DFT results

* Ag2GeMoO6 (R3, No. 146): TASK calculated difference between the minimum direct gap and the fundamental gap with the TASK functional 0.19 eV
* AlPO4 (P21, No. 4): TASK calculated difference between the minimum direct gap and the fundamental gap with the TASK functional 0.00 eV
* ZnSnCl6 (P312, No. 149): TASK calculated difference between the minimum direct gap and the fundamental gap with the TASK functional 0.00 eV